{"compound": "ErBiW2O9", "space_group": "#62", "system": "at the r²SCAN equilibrium geometry", "method": "r²SCANh", "remark": "4f levels left out", "computed minimum direct band gap [eV]": 4.23}
{"compound": "La8FeNi2", "space_group": "C2/m", "method": "r²SCAN", "stiffness coefficient c46 [GPa]": 0.5}
{"compound": "copper germanium selenide", "space_group": "#9", "system": "V(Ge)", "method": "r²SCAN with HSE06 band edges", "remark": "further charges may be stable", "unpaired electron number in the q = -2 state": 2}
{"compound": "CaNi7O12", "space_group": "#204", "method": "HSE06", "size of the largest magnetic moment inside any nickel atomic sphere [Bohr magnetons]": 1.00, "size of the largest magnetic moment inside any oxygen atomic sphere [Bohr magnetons]": 0.11}
{"compound": "CsFeBr4", "space_group": "Pnma", "method": "r²SCAN+U+rVV10", "site-averaged Fe spin moment (incl. induced contributions) [Bohr magnetons]": 5}
{"compound": "CaAl2O4", "space_group": "P21/c", "method": "r²SCAN", "rms displacement of O along the a axis at 298 K [Å]": 0.097, "rms vibrational amplitude of O in the b direction at 298 K [Å]": 0.090, "298 K rms displacement ⟨u_c²⟩^(1/2) of oxygen atoms [Å]": 0.090}
{"compound": "MgCd2ZnTe4", "space_group": "I-4", "method": "r²SCAN+rVV10 and r²SCAN", "Fröhlich α (electrons)": 0.371, "polaronic binding energy of a conduction electron [meV]": 8.7, "polaron-renormalized electron effective mass [mₑ]": 0.14, "Fröhlich electron-phonon coupling parameter for holes": 0.811, "binding energy of the hole polaron [meV]": 19, "m* (hole polaron) [mₑ]": 0.84}
{"compound": "Mg3Pt3In2", "space_group": "#193", "method": "r²SCAN", "volume [Å³ per atom]": 18.8}
{"compound": "Ba4Ge3O10", "space_group": "#139", "system": "uniaxial strain ε = +1.5% along [110]", "method": "PET-MAD-S 1.6+D3(BJ) (machine-learned potential)", "softest optical mode frequency at q = 0 (negative if unstable) [cm^-1]": 66.95}
{"compound": "CoZr4S8", "space_group": "#12", "method": "r²SCAN", "enthalpy of formation [eV per atom]": -1.64}
{"compound": "amorphous Ge30As25Se45", "method": "r²SCAN+rVV10", "remark": "a learned potential made the glass; this method failed its lab check; its conductivities tend to be low", "600 K thermal conductivity by the Allen-Feldman (AF) method [W m⁻¹ K⁻¹]": 0.170}
{"compound": "HfTiV4", "space_group": "#216", "method": "r²SCAN", "V quadrupolar asymmetry parameter ηQ": 0.61, "magnitude of CQ(V) [MHz]": 1.57, "highest nuclear quadrupole resonance frequency of vanadium [MHz]": 0.323}
{"compound": "HfPt9Zn2", "space_group": "P4/mmm", "method": "r²SCAN", "volume [Å³ per atom]": 15.2}
{"compound": "amorphous Ge31Sb37Te27Se5", "method": "r²SCAN+rVV10", "remark": "a learned potential made the glass; its conductivities tend to be high", "Cahill-Pohl minimum thermal conductivity at 300 K [W m⁻¹ K⁻¹]": 0.31, "Cahill-Pohl lower limit to the thermal conductivity at high T [W m⁻¹ K⁻¹]": 0.32, "longitudinal sound velocity vl [km/s]": 2.65, "shear wave velocity [km/s]": 1.47}
{"compound": "Pt3Ga7", "space_group": "#229", "system": "(3 2 1) surface", "method": "r²SCAN", "γ_surf [J m-2]": 1.13}
{"compound": "Hf5Rh6Au", "space_group": "Immm", "method": "r²SCAN", "stiffness coefficient c11 [GPa]": 267, "stiffness coefficient c12 [GPa]": 167, "stiffness coefficient c13 [GPa]": 149, "stiffness coefficient c22 [GPa]": 252, "stiffness coefficient c23 [GPa]": 173, "stiffness coefficient c33 [GPa]": 275}
{"compound": "C30H24Cl2N8O2", "space_group": "#2", "method": "r²SCAN+rVV10", "shortest H–O distance [Å]": 1.05, "shortest C–H distance [Å]": 1.08, "shortest C–N distance [Å]": 1.16, "nearest-neighbour spacing d(C–C) [Å]": 1.36, "shortest C–Cl distance [Å]": 1.74}
{"compound": "amorphous Sb20Te26.4Se53.6", "method": "r²SCAN+D3", "remark": "a learned potential made the glass", "formation energy per atom (ΔEf) [eV per atom]": -0.033}
{"compound": "Na4PdPtH4", "space_group": "#123", "method": "r²SCAN", "enthalpy of formation [eV per atom]": -0.35}
{"compound": "BiInSn2Te4", "space_group": "#119", "method": "r²SCAN+rVV10", "per-atom electron population of the occupied Te(5p) states": 4.3, "EF-referenced center of mass of the occupied Te 5p partial DOS [eV]": -3.16}
{"compound": "BaSrPt2", "space_group": "#38", "method": "r²SCAN", "ωp [eV]": 1.21, "RMS Fermi velocity [×10⁵ m/s]": 3.90, "λ × ρ0 [×10⁻¹⁶ Ω m²]": 149, "lowest free-carrier plasma energy [eV]": 0.74, "largest intraband plasma frequency [eV]": 1.70, "product of bulk resistivity and mean free path (ρ0λ) along the optimal axis [×10⁻¹⁶ Ω m²]": 78.1}
{"compound": "rhombohedral MnTiO3(10-14)/tetragonal Ba2ZrS4(001) junction", "method": "r²SCAN+rVV10", "work of separation (WoS) [J m-2]": 0.802, "smallest cross-interface atomic separation [Å]": 2.48, "interfacial dipole [eV]": 1.18}
{"compound": "Ca3Pd2Ga4", "space_group": "C2/m", "method": "r²SCAN", "(ρλ)_max (worst transport axis) [×10⁻¹⁶ Ω m²]": 29.0}
{"compound": "Ba2Pt3CuSn4", "space_group": "#115", "method": "r²SCAN", "hyperbolic bandwidth [eV]": 0.00, "mean ε2 over 800–2500 nm (interband only, no Drude term)": 32}
{"compound": "Li2NiZrO4", "space_group": "#119", "method": "r²SCAN+U", "mean atoms-in-molecules (AIM) basin volume for Li [Å^3]": 2.9, "mean atoms-in-molecules (AIM) basin volume for Ni [Å^3]": 8.8, "mean atoms-in-molecules (AIM) basin volume for Zr [Å^3]": 9.7, "mean atoms-in-molecules (AIM) basin volume for O [Å^3]": 13.1}
{"compound": "Mo2BC", "space_group": "Cmcm", "method": "r²SCAN", "unscreened free-electron (Drude) plasma energy [eV]": 4.87, "minimum Drude plasma frequency over polarization directions [eV]": 3.17, "solar-weighted absorptance of an optically thick sample [%]": 38, "visible transmittance T_vis at a film thickness of 10 nm [%]": 12, "hyperbolic bandwidth [eV]": 0.00, "mean ε2 over 800–2500 nm (interband only, no Drude term)": 37}
{"compound": "RbMgAuSe2", "space_group": "#67", "method": "r²SCAN+rVV10", "average frequency weighted by the Rb partial VDOS [cm^-1]": 61, "average frequency weighted by the Mg partial VDOS [cm^-1]": 236, "average frequency weighted by the Au partial VDOS [cm^-1]": 68, "average frequency weighted by the Se partial VDOS [cm^-1]": 136}
{"compound": "orthorhombic Gd2TiO5", "system": "(0 0 1) surface, top layer O, then Gd", "method": "r²SCAN", "occupied surface-state energy relative to the VBM [eV]": 0.82, "surface LUMO depth below the bulk conduction band minimum [eV]": 0.23, "half the trace of the surface stress tensor (tensile positive) [N/m]": 2.0}
{"compound": "Ti2IrGa", "space_group": "#216", "method": "r²SCAN", "density of states at the Fermi level [per eV per atom]": 0.47}
{"compound": "CsRbGa2Br8", "space_group": "R-3", "method": "r²SCAN+rVV10 shifted to the HSE06 gap", "n∞": 1.75, "electronic contribution to the dielectric constant": 3.05, "n at 589 nm": 1.78, "zero-frequency electronic birefringence Δn(0)": 0.006, "optical birefringence at 589 nm": 0.008, "constringence": 32}
{"compound": "Hf4Fe4Cu2Rh2AlIn3", "space_group": "#42", "method": "PET-OMat-S (machine-learned potential)", "remark": "not the ground state", "compression modulus [GPa]": 144}
{"compound": "Y2Cu3Zn", "space_group": "#69", "method": "r²SCAN", "nearest-neighbour spacing d(Cu–Cu) [Å]": 2.44, "shortest Cu–Zn distance [Å]": 2.45, "shortest Y–Cu distance [Å]": 3.01}